DFT results

* L12 HfAl3 (Pm-3m, cubic): DFT (r2SCAN) unit-cell volume 67.00 Å³, number of atoms in the cell 4, volume per atom 16.75 Å³
* Be2 Se1 Te1 (I-42d, tetragonal): DFT (r2SCAN) unit-cell volume (16 atoms) 316.6 Å³, volume per atom 19.79 Å³